PET-MAD-S 1.6 (machine-learned potential) predicts that YZnPb in P63/mmc has a cell volume V of 287.7 Å³, a number of formula units Z of 4 and a volume per atom of 23.97 Å³.
PET-OMat-S (machine-learned potential) predicts that hexagonal Mn₃Ge in P6₃/mmc has a cell volume V of 92.73 Å³ and a number of formula units Z of 2.
DFT-r2SCAN predicts that UW2C2 in P-3m1 has a cell volume V of 65.55 Å³ and a number of formula units Z of 1.
DFT-PBEsol predicts that MgGePN in I212121 has a cell volume V of 256.4 Å³ and a number of atoms in the cell of 16.
SevenNet-0 (machine-learned potential) gives Hf2CN in P4/mmm a cell volume V (Z = 1) of 48.40 Å³.
DFT-PBE predicts that rhombohedral Nb₂LiKO₆ in R3 has a cell volume V (hexagonal axes) of 467.2 Å³ and a number of atoms in the cell of 30.
r²SCAN+rVV10 gives monoclinic AlAgP₂S₆ in C2 a cell volume V (20 atoms) of 406.2 Å³.
DFT-r2SCAN gives Ba2SrHf2O7 in I4/mmm a cell volume V of 372.7 Å³ and a number of formula units Z of 2.
MACE-MPA-0+D3(BJ) (machine-learned potential) predicts that monoclinic NiHf₂S₄ in Cm has a cell volume V of 256.9 Å³ and a number of formula units Z of 2.
PW91 predicts that tetragonal ordered Sc₀.₅In₀.₅N in P4/mmm has a cell volume V of 49.31 Å³, a number of atoms in the cell of 4 and a volume per atom of 12.33 Å³.
DFT-PBEsol gives monoclinic Au₃Ag₂MgSc in C2 a cell volume V of 251.8 Å³ and a number of formula units Z of 2.
DFT-r2SCAN gives BC8 silicon a cell volume V (16 atoms) of 293.8 Å³.